Computed values

Crystal  Space group  Case  Theory  Remark  Result
GaS2  P-1, triclinic  isolated sheet, 1 layer  rVV10  -  surface ionization potential 5.26 eV
MgFeGeO4  Imma, orthorhombic  -  r²SCAN+U shifted to the HSE06 gap  -  static refractive index n(0) 1.90; optical dielectric constant 3.62; real part of the complex refractive index at 589 nm 1.95; long-wavelength birefringence 0.011; Δn(589 nm) 0.017; direct absorption edge (α = 1 μm⁻¹) 3.67 eV
amorphous Fe74.8B18Co5Nb2Ag0.2  -  -  r2SCAN  a learned potential made the glass  isochoric specific heat capacity from harmonic phonons at 100 K 0.230 J/g·K; isochoric specific heat capacity from harmonic phonons at 150 K 0.330 J/g·K; isochoric specific heat capacity from harmonic phonons at 200 K 0.389 J/g·K; isochoric specific heat capacity from harmonic phonons at 250 K 0.425 J/g·K; isochoric specific heat capacity from harmonic phonons at 300 K 0.448 J/g·K; isochoric specific heat capacity from harmonic phonons at 400 K 0.474 J/g·K
Be2SnPbAs4  I-4  at 3 GPa  HSE12s  -  theoretical Eg (direct) 0.850 eV
Sc2Ru3Cu  R-3m  -  r2SCAN  -  unscreened Drude plasma energy 4.10 eV; smallest principal Drude plasma energy ħω_p 3.40 eV; lowest bulk plasmon energy 9.91 eV; Q_LSP (−ε′/ε″) at 633 nm 0.37; percentage of solar radiation absorbed by an opaque slab 34 %; visible transmittance T_vis at a film thickness of 10 nm 16 %
pectolite (NaCa2Si3O8(OH))  -  substitutional lithium on the calcium site (LiCa), site 2i at 0.36 0.42 0.15  r²SCAN with HSE06 band edges  further charges may be stable  zero-phonon transition energy for electron capture by the q = 0 defect 4.62 eV; reorganization energy for electron capture by the q = 0 defect 1.43 eV; average vibrational quantum for electron capture by a centre of charge 0 83 meV; lower limit on the Huang–Rhys factor for electron capture by a center of charge 0 17.3; classical activation energy for non-radiative electron capture by a centre of charge 0 1.77 eV; Eem (radiative e⁻ capture, initial charge 0) 3.19 eV
Ba2Ge2Te5  Pna2_1, orthorhombic  tellurium monovacancy (VTe), site 4a at 0.08 0.7 0.55, in the growth that favours it most  r²SCAN+rVV10 with HSE06 band edges  further charges may be stable; From another starting structure this defect rearranged the whole cell, so a lower form exists, its energies are upper limits, and its levels may be wrong  energy of formation for net charge +2 with the electron chemical potential at the VBM -0.05 eV; energy of formation for net charge +1 with the electron chemical potential at the VBM 1.02 eV; energy of formation for net charge 0 with the electron chemical potential at the VBM 0.79 eV
ScZr2N3  P-3m1, trigonal  -  HSE06  -  ΔHf -1.95 eV per atom
Y4AsBiSb2  Cmmm  -  r2SCAN  -  frequency of the lowest Γ-point optical mode (negative values denote imaginary frequencies) 66.11 cm-1
ordered Ga0.5Al0.5N  P3m1, trigonal  substitutional carbon on the nitrogen site (CN), site 1b at 1/3 2/3 0.87, in the growth that favours it most  r²SCAN with HSE06 band edges  -  defect formation energy at mid-gap 2.23 eV
spinel ZnGa2O4  Fd-3m  -  MS2  -  single-crystal elastic constant C33 256 GPa; single-crystal elastic constant C44 111 GPa; single-crystal elastic constant C66 111 GPa
CuAlGeS4  I-4, tetragonal  -  r2SCAN  signs depend on the cell's orientation  r63 Pockels coefficient -2.02 pm/V; r41 Pockels coefficient -1.78 pm/V; r13 Pockels coefficient -1.04 pm/V; r51 Pockels coefficient -0.88 pm/V
FePS  P2_1/c, monoclinic  substitutional arsenic on the sulfur site (AsS), in the growth that favours it most  r²SCAN with HSE06 band edges  further charges may be stable  energy of formation for net charge +1 with the electron chemical potential at the VBM 0.37 eV; energy of formation for net charge 0 with the electron chemical potential at the VBM 1.03 eV; energy of formation for net charge -1 with the electron chemical potential at the VBM 1.64 eV
LaPd2Al8  C2/m, monoclinic  -  r2SCAN  -  real part ε1 of the complex permittivity for 633 nm light -3.0; imaginary part of the dielectric constant at a wavelength of 633 nm 26
Pd3InSn2  P-6m2, hexagonal  at 3 GPa  LDA  -  average DOS within approximately ±0.2 eV of the Fermi level 0.479 states/eV per atom
Li3U2HfS6  C2/m, monoclinic  -  HSE06  -  theoretical bandgap energy 0.00 eV